Simulation summary

Crystal  Symmetry  Theory  Result
K3Pa3PuSe8  R-3m  r²SCAN+rVV10  mean Bader basin volume V<sub>Bader</sub> of K 21.8 Å3; mean Bader basin volume V<sub>Bader</sub> of Pa 22.1 Å3; mean Bader basin volume V<sub>Bader</sub> of Pu 22.0 Å3; mean Bader basin volume V<sub>Bader</sub> of Se 38.4 Å3
Mg<sub>8</sub>RhPd<sub>2</sub>  C2/m  r²SCAN  mean Bader basin volume V<sub>Bader</sub> of Mg 7.3 Å3; mean Bader basin volume V<sub>Bader</sub> of Rh 53.1 Å3; mean Bader basin volume V<sub>Bader</sub> of Pd 44.9 Å3
Ti<sub>2</sub>Al<sub>3</sub>  P4/m  r²SCAN  mean Bader basin volume V<sub>Bader</sub> of Ti 12.7 Å3; mean Bader basin volume V<sub>Bader</sub> of Al 18.0 Å3
Sc<sub>3</sub>MgAg<sub>2</sub>  P4/mmm  r²SCAN  mean Bader basin volume V<sub>Bader</sub> of Sc 14.0 Å3; mean Bader basin volume V<sub>Bader</sub> of Mg 23.3 Å3; mean Bader basin volume V<sub>Bader</sub> of Ag 30.6 Å3
C<sub>12</sub>H<sub>23</sub>PSe  P-1  r²SCAN+rVV10  mean Bader basin volume V<sub>Bader</sub> of C 8.7 Å3; mean Bader basin volume V<sub>Bader</sub> of H 6.4 Å3; mean Bader basin volume V<sub>Bader</sub> of P 9.3 Å3; mean Bader basin volume V<sub>Bader</sub> of Se 38.7 Å3
Cr9CoB6  I4/m  r²SCAN  mean Bader basin volume V<sub>Bader</sub> of Cr 9.2 Å3; mean Bader basin volume V<sub>Bader</sub> of Co 9.5 Å3; mean Bader basin volume V<sub>Bader</sub> of B 9.0 Å3
ZnIn<sub>14</sub>Sn  P4/mmm  r²SCAN  mean Bader basin volume V<sub>Bader</sub> of Zn 20.9 Å3; mean Bader basin volume V<sub>Bader</sub> of In 25.9 Å3; mean Bader basin volume V<sub>Bader</sub> of Sn 28.0 Å3
LaMg<sub>3</sub>As<sub>3</sub>  Pnma  r²SCAN  mean Bader basin volume V<sub>Bader</sub> of La 23.3 Å3; mean Bader basin volume V<sub>Bader</sub> of Mg 6.9 Å3; mean Bader basin volume V<sub>Bader</sub> of As 41.6 Å3
Cr5Ir6Al  Immm  r²SCAN  mean Bader basin volume V<sub>Bader</sub> of Cr 9.4 Å3; mean Bader basin volume V<sub>Bader</sub> of Ir 18.7 Å3; mean Bader basin volume V<sub>Bader</sub> of Al 4.2 Å3
Na<sub>2</sub>YAcSe<sub>4</sub>  P2/m  r²SCAN+rVV10  mean Bader basin volume V<sub>Bader</sub> of Na 9.9 Å3; mean Bader basin volume V<sub>Bader</sub> of Y 15.7 Å3; mean Bader basin volume V<sub>Bader</sub> of Ac 24.9 Å3; mean Bader basin volume V<sub>Bader</sub> of Se 40.2 Å3
Ba<sub>4</sub>Au<sub>2</sub>N  P2<sub>1</sub>/m  r²SCAN  mean Bader basin volume V<sub>Bader</sub> of Ba 35.6 Å3; mean Bader basin volume V<sub>Bader</sub> of Au 49.3 Å3; mean Bader basin volume V<sub>Bader</sub> of N 22.1 Å3
YFe<sub>2</sub>As<sub>2</sub>  I4/mmm  r²SCAN  mean Bader basin volume V<sub>Bader</sub> of Y 15.9 Å3; mean Bader basin volume V<sub>Bader</sub> of Fe 12.6 Å3; mean Bader basin volume V<sub>Bader</sub> of As 23.4 Å3
Rb<sub>3</sub>Mn<sub>2</sub>Cl<sub>7</sub>  I4/mmm  r²SCAN+U+rVV10  mean Bader basin volume V<sub>Bader</sub> of Rb 27.9 Å3; mean Bader basin volume V<sub>Bader</sub> of Mn 11.0 Å3; mean Bader basin volume V<sub>Bader</sub> of Cl 31.2 Å3
NbSeSCl2  P-1  r²SCAN+rVV10  mean Bader basin volume V<sub>Bader</sub> of Nb 12.2 Å3; mean Bader basin volume V<sub>Bader</sub> of Se 27.2 Å3; mean Bader basin volume V<sub>Bader</sub> of S 22.6 Å3; mean Bader basin volume V<sub>Bader</sub> of Cl 26.3 Å3
Y<sub>4</sub>Ni<sub>3</sub>Al<sub>16</sub>  P4/mmm  r²SCAN  mean Bader basin volume V<sub>Bader</sub> of Y 15.5 Å3; mean Bader basin volume V<sub>Bader</sub> of Ni 27.2 Å3; mean Bader basin volume V<sub>Bader</sub> of Al 16.1 Å3
YMnSi  P4/nmm  r²SCAN  mean Bader basin volume V<sub>Bader</sub> of Y 17.1 Å3; mean Bader basin volume V<sub>Bader</sub> of Mn 14.1 Å3; mean Bader basin volume V<sub>Bader</sub> of Si 26.7 Å3
C<sub>7</sub>H<sub>5</sub>FN<sub>3</sub>S<sub>4</sub>  P-42<sub>1</sub>m  r²SCAN+rVV10  mean Bader basin volume V<sub>Bader</sub> of C 8.2 Å3; mean Bader basin volume V<sub>Bader</sub> of H 6.3 Å3; mean Bader basin volume V<sub>Bader</sub> of N 13.0 Å3; mean Bader basin volume V<sub>Bader</sub> of S 21.8 Å3; mean Bader basin volume V<sub>Bader</sub> of F 16.6 Å3
Fr<sub>3</sub>Al<sub>2</sub>As<sub>3</sub>  P2<sub>1</sub>/m  r²SCAN+rVV10  mean Bader basin volume V<sub>Bader</sub> of Fr 40.5 Å3; mean Bader basin volume V<sub>Bader</sub> of Al 8.0 Å3; mean Bader basin volume V<sub>Bader</sub> of As 41.6 Å3
Sr<sub>2</sub>Ni<sub>2</sub>Rh  Immm  r²SCAN  mean Bader basin volume V<sub>Bader</sub> of Sr 19.0 Å3; mean Bader basin volume V<sub>Bader</sub> of Ni 19.4 Å3; mean Bader basin volume V<sub>Bader</sub> of Rh 26.5 Å3
Ir<sub>2</sub>MoAl  P4/mmm  r²SCAN  mean Bader basin volume V<sub>Bader</sub> of Ir 19.8 Å3; mean Bader basin volume V<sub>Bader</sub> of Mo 12.7 Å3; mean Bader basin volume V<sub>Bader</sub> of Al 4.1 Å3
CaMnIn<sub>4</sub>Se<sub>8</sub>  R3m  r²SCAN+rVV10  mean Bader basin volume V<sub>Bader</sub> of Ca 15.4 Å3; mean Bader basin volume V<sub>Bader</sub> of Mn 12.6 Å3; mean Bader basin volume V<sub>Bader</sub> of In 18.6 Å3; mean Bader basin volume V<sub>Bader</sub> of Se 34.1 Å3
Ba<sub>2</sub>PtSnO<sub>6</sub>  R-3m  r²SCAN  mean Bader basin volume V<sub>Bader</sub> of Ba 22.9 Å3; mean Bader basin volume V<sub>Bader</sub> of Pt 12.2 Å3; mean Bader basin volume V<sub>Bader</sub> of Sn 9.5 Å3; mean Bader basin volume V<sub>Bader</sub> of O 13.0 Å3
La<sub>2</sub>MgIn<sub>8</sub>  P4/mmm  r²SCAN  mean Bader basin volume V<sub>Bader</sub> of La 24.0 Å3; mean Bader basin volume V<sub>Bader</sub> of Mg 6.6 Å3; mean Bader basin volume V<sub>Bader</sub> of In 30.3 Å3
C<sub>11</sub>H<sub>23</sub>Cl<sub>2</sub>NSi<sub>2</sub>Ti  P-1  r²SCAN+rVV10  mean Bader basin volume V<sub>Bader</sub> of N 17.7 Å3; mean Bader basin volume V<sub>Bader</sub> of H 6.8 Å3; mean Bader basin volume V<sub>Bader</sub> of Ti 8.7 Å3; mean Bader basin volume V<sub>Bader</sub> of Si 4.2 Å3; mean Bader basin volume V<sub>Bader</sub> of C 12.4 Å3; mean Bader basin volume V<sub>Bader</sub> of Cl 32.4 Å3
HfTi2Mo  P4/mmm  r²SCAN  mean Bader basin volume V<sub>Bader</sub> of Hf 23.0 Å3; mean Bader basin volume V<sub>Bader</sub> of Ti 12.6 Å3; mean Bader basin volume V<sub>Bader</sub> of Mo 23.0 Å3
Cs<sub>2</sub>VBr<sub>4</sub>Cl<sub>2</sub>  Fmmm  r²SCAN+U+rVV10  mean Bader basin volume V<sub>Bader</sub> of Cs 35.6 Å3; mean Bader basin volume V<sub>Bader</sub> of V 9.0 Å3; mean Bader basin volume V<sub>Bader</sub> of Br 35.6 Å3; mean Bader basin volume V<sub>Bader</sub> of Cl 30.8 Å3
YMgScS<sub>4</sub>  Imma  r²SCAN  mean Bader basin volume V<sub>Bader</sub> of Y 14.1 Å3; mean Bader basin volume V<sub>Bader</sub> of Mg 6.7 Å3; mean Bader basin volume V<sub>Bader</sub> of Sc 10.2 Å3; mean Bader basin volume V<sub>Bader</sub> of S 32.7 Å3
Ti<sub>6</sub>In<sub>2</sub>O  Fm-3m  r²SCAN  mean Bader basin volume V<sub>Bader</sub> of Ti 13.3 Å3; mean Bader basin volume V<sub>Bader</sub> of In 26.9 Å3; mean Bader basin volume V<sub>Bader</sub> of O 10.9 Å3
ordered Ag<sub>2</sub>Se<sub>0.5</sub>S<sub>0.5</sub>  P4mm  r²SCAN  mean Bader basin volume V<sub>Bader</sub> of Ag 22.3 Å3; mean Bader basin volume V<sub>Bader</sub> of Se 27.2 Å3; mean Bader basin volume V<sub>Bader</sub> of S 24.6 Å3
Ca<sub>2</sub>ZrIr<sub>4</sub>Ge<sub>3</sub>  P-4m2  r²SCAN  mean Bader basin volume V<sub>Bader</sub> of Ca 13.2 Å3; mean Bader basin volume V<sub>Bader</sub> of Zr 14.0 Å3; mean Bader basin volume V<sub>Bader</sub> of Ir 24.6 Å3; mean Bader basin volume V<sub>Bader</sub> of Ge 16.3 Å3
Mn<sub>3</sub>Co  I4/mmm  r²SCAN  mean Bader basin volume V<sub>Bader</sub> of Mn 12.6 Å3; mean Bader basin volume V<sub>Bader</sub> of Co 14.0 Å3
Ti<sub>4</sub>BBi<sub>2</sub>  I4/m  r²SCAN  mean Bader basin volume V<sub>Bader</sub> of Ti 12.1 Å3; mean Bader basin volume V<sub>Bader</sub> of B 13.3 Å3; mean Bader basin volume V<sub>Bader</sub> of Bi 34.0 Å3